Calculated properties

With r²SCAN+rVV10, we obtain for Cd2Cs3Cl4F3 (space group Imm2, #44) a unit cell volume (24 atoms) of 625.4 Å³.
With DFT (PBEsol), we obtain for Cu2Ge (space group P4/nmm) a unit cell volume of 80.32 Å³, a number of atoms in the cell of 6 and a volume per atom of 13.39 Å³.